Calculated properties

r²SCAN run on LaRh2Sn4 (space group Pnma), (100) surface, ending in Sn over RhSn finished: work function = 4.5 eV
r²SCAN run on ErScZr2Ru4 (space group P4/mmm), (312) surface finished: work function = 3.5 eV
r2SCAN+rVV10 run on Ga3GeK (space group I4mm), (100) surface finished: work function = 3.4 eV
r²SCAN run on Co2Ga2Ge (space group P-3m1), (01-11) surface, Ga-terminated, with Co beneath finished: work function = 4.6 eV
r²SCAN run on Nb4S8V (space group P6_3/mmc), (10-11) surface, terminated by half a layer of S, with 2 S and 4 Nb beneath finished: work function = 4.7 eV
r²SCAN run on SrIrGe3 (space group I4mm), (001) surface, ending in half a plane of Ge over 2 Ge finished: work function = 4.7 eV
r²SCAN run on Ga2Ir3Sc (space group Cmmm), (151) surface finished: work function = 4.6 eV
r²SCAN run on AlTa (space group I4_1/amd), (101) surface, 10.7 Å film finished: work function = 4.3 eV
r²SCAN run on In2ScZr (space group P4/mmm), (102) surface, In2ScZr-terminated, with In2ScZr beneath finished: work function = 4.0 eV
r²SCAN run on L12 Pd3V, (111) surface, Pd3V-terminated, with Pd3V beneath finished: work function = 4.7 eV
HSE run on Co4In5Ni (space group P4/mmm), (110) surface, 6.5 Å film (remark: doubtful) finished: work function = 4.2 eV
r²SCAN run on Nd3Y2Ge3 (space group P63/mcm), (10-11) surface finished: work function = 3.0 eV
r²SCAN run on CuDyPb (space group P6_3mc), (0001) surface, terminated by half a layer of Dy, with Pb beneath finished: work function = 2.8 eV
r²SCAN run on B2Ir3Lu (space group P6/mmm), (10-10) surface, LuIr-terminated, with B beneath finished: work function = 4.9 eV
r2SCAN+rVV10 run on Ag2BaP4 (space group Fddd), (113) surface finished: work function = 3.9 eV
r²SCAN run on CoNiZr2 (space group Fm-3m), (111) surface finished: work function = 3.3 eV
GGA-PBEsol run on Al4Ca (space group I4/mmm), (100) surface, 6.4 Å film finished: work function = 4.1 eV
r²SCAN run on ClCu2S (space group Pmn2_1), (010) surface finished: work function = 5.8 eV
r²SCAN run on CuGaIrNi (space group F-43m), (110) surface, CuGaIrNi-terminated, with CuGaIrNi beneath finished: work function = 5.0 eV
r²SCAN run on NZr2 (space group P4_2/mnm), (211) surface finished: work function = 3.1 eV
r2SCAN+rVV10 run on Ag2CuSe4Sn (space group I-4), (101) surface, Se-terminated, with Cu, Se and Sn beneath finished: work function = 5.9 eV
r²SCAN run on C2Hf8N3 (space group C2/m), (110) surface finished: work function = 3.1 eV
r²SCAN run on CNb10Si6 (space group P-31m), (10-10) surface, terminated by 2 Si, with 2 Nb beneath finished: work function = 4.7 eV
HSE run on AgPt (space group Pmmn), (010) surface, 7.1 Å film (remark: doubtful) finished: work function = 5.1 eV